Computed values

r2SCAN meta-GGA gives PdZn3 [I4/mmm, #139] a cell volume V of 111.0 Å³ and a number of atoms in the cell of 8.
DFT-LDA predicts that Y2AsPO8 [I-4m2, #119] has a cell volume V of 291.6 Å³, a number of atoms in the cell of 24 and a volume per atom of 12.15 Å³.
HSE06 hybrid DFT predicts that ZrRh3 [R-3m, #166] has a cell volume V (hexagonal axes, 12 atoms) of 179.4 Å³.
DFT (PBEsol) gives cubic Laves phase HfCr2 a cell volume V (24 atoms) of 343.8 Å³.
DFT (PBEsol) gives Sc5Co4Pt [P4/mmm, #123] a cell volume V (10 atoms) of 151.4 Å³.
DFT-LDA gives L1₁-ordered PtCu a cell volume V (hexagonal axes, 6 atoms) of 78.26 Å³.
r2SCAN meta-GGA predicts that Sc2Co3In [P6_3/mmc, #194] (remark: doubtful) has a cell volume V (Z = 2) of 191.3 Å³ and a volume per atom of 15.95 Å³.
revTPSS predicts that Sc2GeTe [R-3m, #166] has a cell volume V (hexagonal axes) of 270.3 Å³ and a number of formula units Z of 3.
r2SCAN meta-GGA gives La2Cu3Zn4Ga [P-4m2, #115] a cell volume V of 185.1 Å³ and a number of formula units Z of 1.
DFT (PBE) predicts that HoFe2Ni2Si2 [Pnnm, #58] has a cell volume V (14 atoms) of 188.7 Å³ and a volume per atom of 13.48 Å³.
PET-OMat-S (machine-learned potential) predicts that CoPtSi2Ge2 [R-3m, #166] has a cell volume V (hexagonal axes) of 281.8 Å³, a number of atoms in the cell of 18 and a volume per atom of 15.66 Å³.
DFT (PBEsol) predicts that NbIrCuAl [P4/nmm, #129] has a cell volume V of 113.2 Å³ and a number of formula units Z of 2.
r2SCAN+rVV10 gives Ga2Ge3Bi5 [Pm] a cell volume V of 2430 Å³, a number of formula units Z of 8 and a volume per atom of 30.38 Å³.
MACE-MPA-0 (machine-learned potential) predicts that Ni4Cu2Ag2In3Sn [Imm2, #44] has a cell volume V (Z = 2) of 429.3 Å³.
DFT (PBEsol) gives La2BAlO6 [P4/mmm, #123] a cell volume V (Z = 1) of 99.98 Å³.
SevenNet-0 (machine-learned potential) gives dysprosium vanadate [I4_1/amd, #141] a cell volume V (24 atoms) of 330.7 Å³ and a volume per atom of 13.78 Å³.
rev-vdW-DF2 gives RhSe2O8 [C2/m, #12] a cell volume V of 312.4 Å³ and a number of formula units Z of 2.
DFT (PBE) gives FeMn2Sn [Fm-3m] a cell volume V of 232.2 Å³, a number of atoms in the cell of 16 and a volume per atom of 14.51 Å³.
DFT (PBEsol) predicts that LiPbH3 [Pm-3m] has a cell volume V (Z = 1) of 52.31 Å³ and a volume per atom of 10.46 Å³.
r2SCAN+rVV10 gives BaSrO2 [P4/mmm] a cell volume V of 76.53 Å³, a number of formula units Z of 1 and a volume per atom of 19.13 Å³.
r2SCAN meta-GGA predicts that Ba2ScReO6 [Fm-3m, #225] has a cell volume V (40 atoms) of 544.0 Å³.
r2SCAN meta-GGA gives MnCu3As2 [P4/nmm] a cell volume V of 173.9 Å³ and a number of formula units Z of 2.
rigid-ion Morse (force field) predicts that CaNiO2 [R-3m] (remark: doubtful: it relaxed to a cell whose proportions differ from the given one's by over 8%) has a cell volume V (hexagonal axes, Z = 3) of 135.8 Å³.
DFT (PBE) gives MnZnSe2 [R3m, #160] (remark: not the ground state) a cell volume V (hexagonal axes, Z = 3) of 296.0 Å³ and a volume per atom of 24.67 Å³.